First-principles data

According to r2SCAN meta-GGA, CoSb [P6/mmm] has a largest atomic moment of 0.87 μB, a magnetisation of 0.00 T, a size of the spin polarisation at Fermi level of 0.0 % and a lead of parallel spins over the best other order of -33 meV per magnetic atom.
At the DFT (PBE) level, BaMg3Se4 [P6_3/mmc, #194] shows an energy of formation of -1.4 eV/atom.
At the r2SCAN+rVV10 level, Lu5Ni2Sb [I4/mcm, #140] shows a density of 10.50 g/cm³, an energy above competing phases of -2 meV/atom, a cohesive energy of 5.02 eV/atom and a states at Fermi level of 0.72 per eV per atom.
At the r2SCAN meta-GGA level, B6Mo2Nb [R-3m, #166] shows an energy of formation of -0.4 eV/atom.
According to r2SCAN meta-GGA, B2SiV2 [P6_3/mmc, #194] has a bulk modulus of 205 GPa.
According to HSE06 hybrid DFT, Br4Rb2Te [P4/mmm, #123] has a calculated band gap of 2.0 eV.
According to r2SCAN+rVV10, (C2H3N)2(Br2) [C2/m, #12] has a density of 2.18 g/cm³, an energy above competing phases of 388 meV/atom and a cohesive energy of 4.10 eV/atom.
At the r2SCAN+U level, BaFe2O8P2 [R-3, #148] shows an energy of formation of -2.5 eV/atom.